We ran r2SCAN+U on Fe$_{2}$YbO$_{4}$ (space group C2/m) and found that its oxygen 2p occupation number per atom is 5.1 and its barycentre of the filled part of the O 2p band referenced to the Fermi energy is -4.62 eV.
When Zn$_{2}$Fe$_{5}$V$_{3}$ (space group P4/nmm) is calculated with PET-OMat, harmonic, on a structure that the potential relaxed and DFT didn't, the minimum optical mode frequency at Γ from a machine-learning force field (MLFF, imaginary modes negative) is 34 1/cm, the MLIP highest zone-center phonon frequency without the non-analytical correction is 290 1/cm, the phonon ω$_{min}$ over cell-doubling q (ML potential, < 0 if imaginary) is 17 1/cm, the frequency of the most unstable phonon mode with a machine-learned interatomic potential (negative, or 0 if all modes are stable) is 0 1/cm, the phonon ω$_{max}$ (MLIP) is 308 1/cm and the average phonon frequency from a machine-learning interatomic potential is 186 1/cm.
We ran r2SCAN on CuRh$_{2}$Zr (space group Fm$\bar{3}$m) and found that its ⟨V$_{Bader}$⟩(Zr) is 12.1 Å^3, its ⟨V$_{Bader}$⟩(Rh) is 17.9 Å^3 and its ⟨V$_{Bader}$⟩(Cu) is 12.2 Å^3.
When amorphous Zr$_{0.2}$Si$_{0.8}$O$_{2}$ in contact with WS$_{2}$ monolayer is calculated with r2SCAN (remark: a learned potential made the glass; this method failed its lab check), the gate insulator density ρ$_{ins}$ is 2.627 g cm⁻³ and the insulator ε$_{∞}$ is 2.398.
When holes in SrGa4O7 (space group Pmn21) is calculated with r2SCAN + SOC (remark: The holes are so heavy that they may hop rather than move in bands, which the calculation assumes), the S (300 K, doping 1e+18 cm⁻³) is 753 uV/K, the S (300 K, doping 1e+19 cm⁻³) is 555 uV/K, the S (300 K, doping 1e+20 cm⁻³) is 356 uV/K and the S (300 K, doping 1e+21 cm⁻³) is 153 uV/K.
When Pd$_{5}$FeMn$_{2}$ (space group I4/mmm) is calculated with r2SCAN, the plasma energy is 3.57 eV, the root mean square (RMS) electron velocity on the Fermi surface is 3.61 ×10⁵ m/s, the λ × ρ$_{0}$ is 16.2 ×10⁻¹⁶ Ω m², the min. plasma freq. is 3.34 eV, the largest principal value of ω$_{p}$ is 3.98 eV and the figure of merit ρλ along the optimal transport axis is 12.7 ×10⁻¹⁶ Ω m².
When Bi$_{4}$Sb$_{2}$Se$_{3}$ (space group P$\bar{3}$m1) is calculated with LDA, the calculated E$_{g}$^dir is 0.480 eV.
When Rh$_{6}$HfSc$_{5}$ (space group Cmmm) is calculated with r2SCAN, the shear modulus G is 47.7 GPa, the tensile modulus is 130 GPa, the negative ratio of transverse to axial strain is 0.36, the crystal density is 8.46 g cm⁻³, the bulk modulus −V(∂P/∂V) is 156 GPa and the universal anisotropy index (5G_V/G$_{R}$ + K$_{V}$/K$_{R}$ − 6) is 0.40.